Calculated properties

* Hf11N12 in P-1, interstitial C: DFT (r2SCAN) single-atom carbon binding energy in the host -3.93 eV, relaxation volume of one C interstitial 6.8 Å³, difference in total cell magnetic moment (with minus without one interstitial C atom) 0.00 μB